First-principles data

Fe$_2$Co$_2$Al$_3$Si (P4/mmm) was studied in PBEsol+DMFT, where its Sommerfeld coefficient equals 30.864 mJ/(mol K²). Within r2SCAN+rVV10, CuIn$_3$As$_2$Te$_2$ (P-4m2) is found to have an energy above the ground-state hull of 1 meV per atom, an atomisation energy per atom of 3.25 eV/atom, a total DOS at the Fermi energy of 0.002 per eV per atom, a band-structure Sommerfeld coefficient γ$_{band}$ of 0.032 mJ/(mol K²), a density ρ of 5.82 g cm⁻³ and a formation enthalpy with spin-orbit coupling of -0.343 eV/atom. Within PBEsol+DMFT, TiHfCN (R3m) is found to have a Sommerfeld coefficient of 3.164 mJ/(mol K²). V$_6$InGa (P4/mmm) (double counting: fixed, bands: pbesol, kelvin: 600) was studied in PBEsol+DMFT at 600 K with a fixed double counting, where its magnetic-ion character at the poorer band edge in DMFT, set to 0 if gapless or if a wide band determines the gap equals 0.00 % and its electronic heat capacity coefficient by DMFT equals 23.2 mJ/(mol K²). Rb2AgVSe4 (Fddd) was studied in r2SCAN+rVV10, where its C$_v$(50 K) equals 98.4 J/(mol K), its C$_v$(100 K) equals 148.0 J/(mol K), its C$_v$(200 K) equals 180.0 J/(mol K), its C$_v$(298 K) equals 189.6 J/(mol K), its C$_v$(600 K) equals 196.8 J/(mol K) and its C$_v$(1000 K) equals 198.4 J/(mol K). Rh3Co4 (Imm2) was studied in PBEsol+DMFT, where its Sommerfeld coefficient equals 68.614 mJ/(mol K²). Within r2SCAN meta-GGA, Ag$_5$Zn$_2$Al$_2$ (P-1) is found to have an energy above the ground-state hull of 44 meV per atom, an atomisation energy per atom of 2.73 eV/atom, a total DOS at the Fermi energy of 0.24 per eV per atom, a band-structure Sommerfeld coefficient γ$_{band}$ of 5.13 mJ/(mol K²) and a density ρ of 8.16 g cm⁻³. CrIrTe (Amm2) was studied in r2SCAN+rVV10, where its energy above the ground-state hull equals 139 meV per atom, its atomisation energy per atom equals 4.84 eV/atom, its total DOS at the Fermi energy equals 0.44 per eV per atom, its band-structure Sommerfeld coefficient γ$_{band}$ equals 3.09 mJ/(mol K²), its density ρ equals 10.01 g cm⁻³ and its formation enthalpy with spin-orbit coupling equals -0.216 eV/atom. Within PBEsol+DMFT at 600 K with a fixed double counting, TiV$_2$In (Fm-3m) (double counting: fixed, bands: pbesol, kelvin: 600) is found to have a magnetic-ion character at the poorer band edge in DMFT, set to 0 if gapless or if a wide band determines the gap of 0.00 % and an electronic heat capacity coefficient by DMFT of 36.8 mJ/(mol K²). Within r2SCAN meta-GGA, BaZnPF (P4/nmm) is found to have a C$_v$(50 K) of 28.4 J/(mol K), a C$_v$(100 K) of 60.8 J/(mol K), a C$_v$(200 K) of 86.0 J/(mol K), a C$_v$(298 K) of 93.2 J/(mol K), a C$_v$(600 K) of 98.0 J/(mol K) and a C$_v$(1000 K) of 99.2 J/(mol K). Ca$_3$N$_2$ (P6$_3$/mmc) was studied in r2SCAN meta-GGA, where its lowest optical-branch frequency at the BZ center (negative for an imaginary mode) equals 86.57 1/cm, its direction-averaged CLTE at room temperature equals 7.405 ppm/K, its linear thermal expansivity normal to the c-axis at room temperature equals 6.634 ppm/K, its CTE ∥ c at room temperature equals 8.946 ppm/K, its Grüneisen γ(300 K) equals 0.853 and its C$_p$ at room temperature equals 107.60 J/(mol K). When Ca3N2 (Ia-3) is measured, the heat capacity is 113 J/(mol K) (single crystal, 298 K). CoTe (P63/mmc) was studied in DFT (PBEsol), where its lowest optical-branch frequency at the BZ center (negative for an imaginary mode) equals 106.8 1/cm, its direction-averaged CLTE at room temperature equals 13.08 ppm/K, its linear thermal expansivity normal to the c-axis at room temperature equals 15.23 ppm/K, its CTE ∥ c at room temperature equals 8.765 ppm/K, its Grüneisen γ(300 K) equals 2.189 and its C$_p$ at room temperature equals 50.04 J/(mol K). CaRh$_3$As$_2$ (C2/m) was studied in r2SCAN meta-GGA, where its energy above the ground-state hull equals 21 meV per atom, its atomisation energy per atom equals 4.84 eV/atom, its total DOS at the Fermi energy equals 0.38 per eV per atom, its band-structure Sommerfeld coefficient γ$_{band}$ equals 5.34 mJ/(mol K²) and its density ρ equals 8.21 g cm⁻³. Ca$_3$ZrNb$_2$N$_6$ (C2/m) was studied in r2SCAN meta-GGA, where its energy above the ground-state hull equals 23 meV per atom, its atomisation energy per atom equals 5.96 eV/atom, its total DOS at the Fermi energy equals 0.31 per eV per atom, its band-structure Sommerfeld coefficient γ$_{band}$ equals 8.6 mJ/(mol K²) and its density ρ equals 5.35 g cm⁻³. Within r2SCAN meta-GGA, CaCuZn$_3$ (Cmcm) is found to have an energy above the ground-state hull of 56 meV per atom, an atomisation energy per atom of 2.28 eV/atom, a total DOS at the Fermi energy of 0.45 per eV per atom, a band-structure Sommerfeld coefficient γ$_{band}$ of 5.30 mJ/(mol K²) and a density ρ of 5.56 g cm⁻³. SrYGaTe4 (Pnma) was studied in PET-MAD, harmonic, on a structure that the potential relaxed and DFT didn't, where its upper-to-lower edge frequency ratio of the lowest phonon band gap (machine-learning potential, 1 if no gap) equals 1, its ZPE (MLIP) equals 19.9 meV per atom and its vibrational entropy at 298 K from a machine-learning potential equals 321.3 J/(mol K). Ga$_2$SiS (I-42d) was studied in r2SCAN, harmonic, where its ratio of upper to lower edge energy of the lowest-energy phonon gap with the r2SCAN meta-GGA (taken as 1 if gapless) equals 1.19, its DFT-r2SCAN zero point energy equals 41.7 meV per atom and its DFT (r2SCAN) vibrational entropy at T = 298 K equals 114.4 J/(mol K). Within r2SCAN meta-GGA, Sc$_3$Pd$_4$Cd (R-3m) is found to have an energy above the ground-state hull of 0.0 meV per atom, an atomisation energy per atom of 4.53 eV/atom, a total DOS at the Fermi energy of 0.61 per eV per atom, a band-structure Sommerfeld coefficient γ$_{band}$ of 11.60 mJ/(mol K²) and a density ρ of 7.96 g cm⁻³. Within r2SCAN meta-GGA, LuPt (Pnma) is found to have an energy above the ground-state hull of 0.0 meV per atom, an atomisation energy per atom of 6.39 eV/atom, a total DOS at the Fermi energy of 0.52 per eV per atom, a band-structure Sommerfeld coefficient γ$_{band}$ of 2.44 mJ/(mol K²), a density ρ of 14.85 g cm⁻³ and a formation enthalpy with spin-orbit coupling of -1.351 eV/atom. As measured, it has a formation enthalpy of -236.8 kJ/mol (298 K, high temperature calorimetry). Within r2SCAN meta-GGA, Pd$_6$B (Fddd) is found to have an energy above the ground-state hull of 0.0 meV per atom, an atomisation energy per atom of 4.60 eV/atom, a total DOS at the Fermi energy of 0.53 per eV per atom, a band-structure Sommerfeld coefficient γ$_{band}$ of 8.68 mJ/(mol K²) and a density ρ of 11 g cm⁻³. MnPdPt$_2$ (P4/mmm) was studied in r2SCAN meta-GGA, where its energy above the ground-state hull equals 30 meV per atom, its atomisation energy per atom equals 5.11 eV/atom, its total DOS at the Fermi energy equals 0.57 per eV per atom, its band-structure Sommerfeld coefficient γ$_{band}$ equals 5.40 mJ/(mol K²), its density ρ equals 15.41 g cm⁻³ and its formation enthalpy with spin-orbit coupling equals -0.418 eV/atom. Within r2SCAN meta-GGA, Sr$_2$Pt$_3$Zn$_4$ (Cmce) is found to have an energy above the ground-state hull of 69 meV per atom, an atomisation energy per atom of 3.60 eV/atom, a total DOS at the Fermi energy of 0.35 per eV per atom, a band-structure Sommerfeld coefficient γ$_{band}$ of 7.47 mJ/(mol K²), a density ρ of 9.85 g cm⁻³ and a formation enthalpy with spin-orbit coupling of -0.627 eV/atom. Sr$_3$PtSn$_3$ (C2/m) was studied in r2SCAN meta-GGA, where its energy above the ground-state hull equals 14 meV per atom, its atomisation energy per atom equals 3.82 eV/atom, its total DOS at the Fermi energy equals 0.33 per eV per atom, its band-structure Sommerfeld coefficient γ$_{band}$ equals 5.53 mJ/(mol K²), its density ρ equals 6.37 g cm⁻³ and its formation enthalpy with spin-orbit coupling equals -0.833 eV/atom. Within r2SCAN, harmonic, YCoGa$_3$Ge (Cmcm) (element: Ga) is found to have a ratio of upper to lower edge energy of the lowest-energy phonon gap with the r2SCAN meta-GGA (taken as 1 if gapless) of 1.12, a DFT-r2SCAN zero point energy of 28.9 meV per atom, a DFT (r2SCAN) vibrational entropy at T = 298 K of 210.6 J/(mol K), a Ga phonon band center from r2SCAN of 148 1/cm, a r²SCAN average force constant of gallium of 102 N/m and a one-dimensional root-mean-square displacement of gallium at 0 K from r2SCAN of 0.0438 Å. AgIrAsO$_6$ (P-31c) was studied in r2SCAN meta-GGA, where its phonon entropy S$_{ph}$(50 K) equals 16.2 J/(mol K), its phonon entropy S$_{ph}$(100 K) equals 50.4 J/(mol K), its phonon entropy S$_{ph}$(200 K) equals 118.8 J/(mol K), its phonon entropy S$_{ph}$(298 K) equals 180.0 J/(mol K), its phonon entropy S$_{ph}$(600 K) equals 313.2 J/(mol K) and its phonon entropy S$_{ph}$(1000 K) equals 422.1 J/(mol K). Within r2SCAN meta-GGA, YAuZn$_2$Al (Imm2) is found to have an energy above the ground-state hull of 39 meV per atom, an atomisation energy per atom of 3.37 eV/atom, a total DOS at the Fermi energy of 0.44 per eV per atom, a band-structure Sommerfeld coefficient γ$_{band}$ of 5.20 mJ/(mol K²), a density ρ of 7.87 g cm⁻³ and a formation enthalpy with spin-orbit coupling of -0.573 eV/atom. Zr$_2$IrCo (R-3m) (+0.75% shear strain between [110] and [001]) was studied in PBEsol+DMFT, where its Sommerfeld coefficient equals 17.712 mJ/(mol K²). Mg$_2$ZrIn$_4$ (I4/mmm) was studied in r2SCAN meta-GGA, where its energy above the ground-state hull equals 0.0 meV per atom, its atomisation energy per atom equals 2.94 eV/atom, its total DOS at the Fermi energy equals 0.26 per eV per atom, its band-structure Sommerfeld coefficient γ$_{band}$ equals 4.27 mJ/(mol K²) and its density ρ equals 5.90 g cm⁻³. ThGe2 (Cmmm) was studied in r2SCAN meta-GGA, where its energy above the ground-state hull equals 0.0 meV per atom, its atomisation energy per atom equals 5.24 eV/atom, its total DOS at the Fermi energy equals 0.32 per eV per atom, its band-structure Sommerfeld coefficient γ$_{band}$ equals 2.25 mJ/(mol K²), its density ρ equals 8.88 g cm⁻³ and its formation enthalpy with spin-orbit coupling equals -0.674 eV/atom. Experiment gives ThGe2 (phase not stated) a density of 8.64 g/cm³ (theoretical). Within r2SCAN meta-GGA, Hf$_2$Pt$_2$Au (P4/mbm) is found to have an energy above the ground-state hull of 100 meV per atom, an atomisation energy per atom of 6.48 eV/atom, a total DOS at the Fermi energy of 0.54 per eV per atom, a band-structure Sommerfeld coefficient γ$_{band}$ of 6.40 mJ/(mol K²), a density ρ of 16.95 g cm⁻³ and a formation enthalpy with spin-orbit coupling of -0.974 eV/atom. Within r2SCAN meta-GGA, SrHg2O2Cl2 (P21/c) is found to have a phonon entropy S$_{ph}$(50 K) of 41.3 J/(mol K), a phonon entropy S$_{ph}$(100 K) of 101.5 J/(mol K), a phonon entropy S$_{ph}$(200 K) of 189.0 J/(mol K), a phonon entropy S$_{ph}$(298 K) of 249.2 J/(mol K), a phonon entropy S$_{ph}$(600 K) of 364.0 J/(mol K) and a phonon entropy S$_{ph}$(1000 K) of 451.5 J/(mol K). NbMoCN (P-3m1) (2 + 2 superlattice) was studied in PBEsol+DMFT, where its Sommerfeld coefficient equals 6.960 mJ/(mol K²).